First-principles data

crystal; symmetry; case; functional; remark; E_f [eV atom⁻¹]; lab value
scandium indium aluminum arsenide Sc2InAl3As6; Pm, monoclinic; -; DFT (LDA); doubtful: it includes the strain energy of another functional's geometry; -0.57; -
nickel iron sulfide Ni3FeS4; P-43m, cubic; -; DFT-r2SCAN; -; -0.46; -
yttrium scandium nitride YSc4N5; R-3m, rhombohedral; -; DFT-PBEsol; -; -2.02; -
dysprosium zirconium sulfide Dy2ZrS5; Pnma, orthorhombic; -; DFT-r2SCAN; -; -2.19; -
nickel silicide Ni2Si; P-62m, hexagonal; -; DFT-r2SCAN; -; -0.53; Ni2Si (orthorhombic, Pnma): formation enthalpy = -34.1 kcal/mol (298 K)
B2Al2NAs3; C2, monoclinic; -; MS1; -; -0.27; -
Ca2Li2BrCl5; P1, triclinic; -; MACE-MPA-0 (machine-learned potential); -; -2.22; -
V-Pt-Zn compound VPt3Zn2; P4/mmm, tetragonal; -; vdW-DF3-opt1; doubtful: it includes the strain energy of another functional's geometry; -0.57; -
Fe2Cu; I4/mmm; -; DFT-r2SCAN; -; 0.17; -
Sn12PoS23; R3, rhombohedral; -; HSE06+D3; -; -0.48; -
Ni-Sn compound NiSn2; Pnma, orthorhombic; -; DFT-HSE06; doubtful: it includes the strain energy of another functional's geometry; -0.12; -
ZnFeO4B; Pmc2_1, orthorhombic; -; r²SCAN+U; -; -2.04; -
Nb-Ni compound NbNi2; Cmcm, orthorhombic; -; LAK; doubtful: it includes the strain energy of another functional's geometry; -0.10; -
Zr2CN4; Immm, orthorhombic; no spin; r²SCAN+rVV10; -; -1.29; -
bismuth nickel palladium oxide Bi2NiPdO6; P2_1/c, monoclinic; -; r²SCAN+U; -; -1.11; -
BaIn2P2; P2/m; -; r²SCAN+rVV10; -; -0.77; -
CsAuI6; P-1; -; r²SCAN+rVV10; -; -0.50; -
copper beryllium gallium selenide CuBeGaSe3; I-42d, tetragonal; -; r²SCAN+rVV10; -; -0.66; -
NH4YbP2O7; P2_1/c, monoclinic; -; DFT-r2SCAN; -; -2.02; -
SnHf2C MAX phase; -; -; r²SCAN0; -; -0.87; -
Au-Ga-Al compound Au2GaAl3; P-4m2, tetragonal; -; DFT-r2SCAN; -; -0.41; -
Ga4Sb3P; P-43m, cubic; -; DFT (LDA); -; -0.16; -
Zr-Cr compound Zr5Cr; P4/mmm, tetragonal; -; DFT-r2SCAN; -; 0.10; -
cesium bismuth telluride CsBi4Te6; C2/m, monoclinic; -; rev-vdW-DF2; -; -0.37; -